Simulation summary

formula	space group	theory	result
trigonal Rb2TlI3	P-3m1, No. 164	r²SCAN	volume of the unit cell 248.9 Å³; number of atoms in the cell 6
tetragonal AgCaAsO4	I-4, No. 82	MACE-MPA-0 (machine-learned potential)	cell volume (Z = 2) 259.0 Å³
tetragonal HfSiO4 (hafnium(IV) silicate)	I-4m2, No. 119	GGA-PBEsol	unit cell volume 134.6 Å³; number of atoms in the cell 12
tetragonal MgLaPdSi2	I-4m2, No. 119	HSE	unit cell volume 192.1 Å³; number of formula units Z 2; volume per atom 19.21 Å³
defect chalcopyrite zinc gallium sulfide	-	RPBE	volume of the conventional unit cell (14 atoms) 317.9 Å³
orthorhombic LaPdGa2Si	Imm2, No. 44	vdW-DF3-opt2	unit cell volume 188.9 Å³; number of atoms in the cell 10; volume per atom 18.89 Å³
marcasite-type osmium diphosphide	-	r²SCAN	unit cell volume 88.68 Å³; number of atoms in the cell 6; volume per atom 14.78 Å³
triclinic SrCuSb2O5	P-1, No. 2	r²SCAN	volume of the conventional unit cell 569.2 Å³; number of atoms in the cell 36
tetragonal Lu2AsPO8	I-4m2, No. 119	GGA-PBEsol	volume of the unit cell 290.0 Å³; number of atoms in the cell 24
tetragonal Nb2CN	P4/mmm, No. 123	GGA-PBE	cell volume V 44.54 Å³; number of formula units Z 1
monoclinic TlLu6Sc5O18	Pm, No. 6	HSE	cell volume V 366.9 Å³; number of atoms in the cell 30
tetragonal Nb2Co	I4/mmm, No. 139	LDA	cell volume (6 atoms) 89.52 Å³